{"compound": "Ni₈N", "space_group": "Fm3̄m", "method": "PBEsol", "volume of the unit cell [Å³]": 360.4, "number of atoms in the cell": 36, "volume per atom [Å³]": 10.01}
{"compound": "Hg7S2Se3Te2", "space_group": "R3m", "method": "Stillinger-Weber (force field)", "volume of the unit cell (hexagonal axes) [Å³]": 1203, "number of formula units Z": 3}
{"compound": "VFeCuO₅", "space_group": "C2/c", "method": "r2SCAN+rVV10", "volume of the unit cell [Å³]": 381.1, "number of formula units Z": 4}
{"compound": "layered CoLiO₂", "method": "PBEsol", "volume of the unit cell (hexagonal axes, 12 atoms) [Å³]": 94.70}
{"compound": "Al₂GaN₃", "space_group": "Cmc2₁", "method": "r2SCAN+rVV10", "volume of the unit cell (Z = 4) [Å³]": 256.3}
{"compound": "WRh4Al3", "space_group": "P4/mmm", "method": "HSE12+SOC", "volume of the unit cell (Z = 1) [Å³]": 106.4}
{"compound": "A15 Mo", "method": "PET-OMat-S (machine-learned potential)", "volume of the unit cell (8 atoms) [Å³]": 128.1}
{"compound": "MnHf₅As₄", "space_group": "C2/m", "method": "SevenNet-l3i5 (machine-learned potential)", "volume of the unit cell [Å³]": 366.9, "number of formula units Z": 2}
{"compound": "In₄P₂AsSb", "space_group": "R3m", "method": "SevenNet-l3i5 (machine-learned potential)", "volume of the unit cell (hexagonal axes) [Å³]": 711.2, "number of formula units Z": 3, "volume per atom [Å³]": 29.64}
{"compound": "In₆Au₃Ba₃Si₂Ge", "space_group": "Fmm2", "method": "r²SCAN", "volume of the unit cell [Å³]": 1529, "number of formula units Z": 4}
{"compound": "Ni₃Sc₇P₃S₅", "space_group": "Pmm2", "method": "r²SCAN", "volume of the unit cell (Z = 2) [Å³]": 625.0}
{"compound": "CoF₃", "space_group": "R3̄c", "method": "PBE", "remark": "doubtful", "volume of the unit cell (hexagonal axes) [Å³]": 284.5, "number of formula units Z": 6}
{"compound": "PbBaF₆", "space_group": "R3̄", "method": "r2SCAN+rVV10", "volume of the unit cell (hexagonal axes, 24 atoms) [Å³]": 350.4, "volume per atom [Å³]": 14.60}
{"compound": "ZrHfBa₂O₆", "space_group": "P4/mmm", "method": "SevenNet-l3i5 (machine-learned potential)", "volume of the unit cell [Å³]": 151.3, "number of formula units Z": 1}
{"compound": "Ni3Si2O5(OH)4", "space_group": "P31m", "method": "r2SCAN+U", "volume of the unit cell [Å³]": 177.1, "number of formula units Z": 1}
{"compound": "ZnNaP", "space_group": "F4̄3m", "method": "HSE06", "volume of the unit cell [Å³]": 227.0, "number of atoms in the cell": 12}
{"compound": "In₂CaTe₄", "space_group": "I422", "method": "PET-MAD-S 1.6+D3(BJ) (machine-learned potential)", "volume of the unit cell (14 atoms) [Å³]": 465.5, "volume per atom [Å³]": 33.25}
{"compound": "InAlBaPo₄", "space_group": "I222", "method": "PET-MAD-S 1.6 (machine-learned potential)", "volume of the unit cell (Z = 2) [Å³]": 553.7}
{"compound": "Ta₂BaF₆", "space_group": "P3̄1m", "method": "LDA", "volume of the unit cell (9 atoms) [Å³]": 126.6}
{"compound": "GaIn₃P₄", "space_group": "I4̄3m", "method": "PBEsol", "volume of the unit cell [Å³]": 308.9, "number of formula units Z": 2}
{"compound": "Al₂Ga₃BN₆", "space_group": "P3m1", "method": "PET-MAD-S 1.6 (machine-learned potential)", "volume of the unit cell [Å³]": 122.1, "number of formula units Z": 1, "volume per atom [Å³]": 10.17}
{"compound": "Lu2NiSn6", "space_group": "Cmmm", "method": "r²SCAN", "volume of the unit cell (18 atoms) [Å³]": 423.5}
{"compound": "BiCuC₂O₆", "space_group": "Pna2₁", "method": "r2SCAN+rVV10", "volume of the unit cell (Z = 4) [Å³]": 497.2}
{"compound": "TlPt₂", "space_group": "Fd3̄m", "method": "r²SCAN", "volume of the unit cell [Å³]": 454.8, "number of atoms in the cell": 24}
{"compound": "Ga₃In₅Se₈", "space_group": "P3m1", "method": "rev-vdW-DF2", "volume of the unit cell [Å³]": 447.1, "number of formula units Z": 1}
{"compound": "SnHg3Se3Te", "space_group": "P4mm", "method": "LDA", "volume of the unit cell (Z = 1) [Å³]": 193.9}
{"compound": "chalcopyrite MnGeAs₂", "method": "revPBE+D3", "volume of the unit cell [Å³]": 354.9, "number of formula units Z": 4}
{"compound": "Al₄Cu₂Fe", "space_group": "I4/mmm", "method": "PBEsol", "volume of the unit cell [Å³]": 191.6, "number of formula units Z": 2}
{"compound": "BiCd₂Mg₂Li₄Sb₃", "space_group": "Fmm2", "method": "PET-MAD-S 1.6 (machine-learned potential)", "volume of the unit cell [Å³]": 1200, "number of formula units Z": 4, "volume per atom [Å³]": 24.99}
{"compound": "CsBC₂F₈", "space_group": "P2₁/m", "method": "PBEsol", "volume of the unit cell (24 atoms) [Å³]": 366.3}
{"compound": "InCu₂BTe₄", "space_group": "I4̄", "method": "PET-MAD-S 1.6 (machine-learned potential)", "volume of the unit cell (Z = 2) [Å³]": 413.2}
{"compound": "ordered Ga₀.₅Al₀.₅P₀.₂₅Sb₀.₇₅", "space_group": "Pm", "method": "PBEsol", "volume of the unit cell (8 atoms) [Å³]": 213.1}